First-principles data

## Pb2BiVO6 in P4/mmm
PBEsol+U results
remark: not the ground state
unit cell volume (10 atoms): 140.4 Å³

## Co2PdSi2 in P3m1
PET-OMat-S (machine-learned potential) results
unit cell volume: 137.4 Å³
number of atoms in the cell: 10
volume per atom: 13.74 Å³

## Ca2Co3Zn in R-3m
PBEsol results
unit cell volume (hexagonal axes): 280.4 Å³
number of formula units Z: 3

## SrZnVO4 in I4mm
PET-OMat-S (machine-learned potential) results
unit cell volume: 182.0 Å³
number of formula units Z: 2